Computed values

DFT (r2SCAN) predicts that monoclinic Na3FeO2 in C2/m has a crystal density of 2.29 g/cm3, an energy relative to competing phases of 232 meV atom⁻¹, a cohesive energy Ec of 3.36 eV/atom and a DOS at the Fermi level of 0.20 per eV per atom.
DFT-PBE predicts that hexagonal CdS in P6_3/mmc has a computed Eg (direct) of 0.539 eV. In experiments on CdS (P63mc), the band gap is 2.4 eV (295 K).
HSE06@PBE predicts that antifluorite Li2Se in Fm-3m (+1.5% biaxial strain in the (001) plane, other dimensions held) has a computed band gap of 3.74 eV.
DFT-PBE gives O3-NaScO2 (under biaxial strain of +1% in the (0001) plane) a me* of 1.19 m0.